Computed values

| compound | symmetry | system | functional | remark | defect formation energy with EF halfway between the VBM and CBM [eV] |
|---|---|---|---|---|---|
| AgInS2 | R-3m | S on In's site, in the growth that favours it most | r2SCAN with HSE06 band edges | further charges may be stable | 1.20 |